{"compound": "Zn3Ga3Sn", "space_group": "P63/mmc", "method": "DFT-r2SCAN", "lightness (L*)": 94, "a* (CIELAB colour)": 1, "b* (CIELAB color)": 0.00, "CIELAB chroma C*": 1}